crystal, space group, functional, result
AlGa2Y6Zn3, "Immm, No. 71", PBEsol, unit cell volume 528.4 Å³; number of atoms in the cell 24; volume per atom 22.02 Å³
BiCu4Sb3Sr4, "Imm2, No. 44", PBEsol, unit-cell volume 613.3 Å³; number of atoms in the cell 24; volume per atom 25.55 Å³
Ca3Ni2Pb12, "I4/mmm, No. 139", r2SCAN, unit cell volume (Z = 2) 940.1 Å³
Hf4PtSi5, "P4/m, No. 83", r2SCAN, unit cell volume (Z = 1) 162.9 Å³
Si2Ta2W, "P4/mbm, No. 127", r2SCAN+SOC, volume of the unit cell (Z = 2) 151.3 Å³
Al2LaPt, "Cmcm, No. 63", r2SCAN, unit-cell volume (Z = 4) 342.6 Å³
Ga4Pt4Rh5, "I4/m, No. 87", r2SCAN, unit cell volume 371.5 Å³; number of formula units Z 2
RbInMo2O8, P-3, r2SCAN, unit cell volume (Z = 1) 222.5 Å³; volume per atom 18.54 Å³
La2AlSi, Amm2, r2SCAN, unit cell volume (8 atoms) 221.2 Å³
CuCo, P-6m2, PBE, unit-cell volume (2 atoms) 22.94 Å³
Co3FeNi2P4, Pm, PBE, volume of the unit cell 116.9 Å³; number of atoms in the cell 10
natrite (CNa2O3), -, PBE, unit cell volume (Z = 4) 287.2 Å³
Na2ZnBr4, Pnma, r2SCAN+rVV10, unit cell volume (28 atoms) 803.0 Å³
ordered Ta0.5Nb0.5C, "P-6m2, No. 187", PBEsol, unit cell volume 51.73 Å³; number of atoms in the cell 4; volume per atom 12.93 Å³
AlGa6InN8, "Pm, No. 6", PBE, unit cell volume 193.8 Å³; number of formula units Z 1
Hg6S3SeTe2, "Cm, No. 8", PET-MAD-S 1.6 (machine-learned potential), volume of the conventional unit cell 712.6 Å³; number of formula units Z 2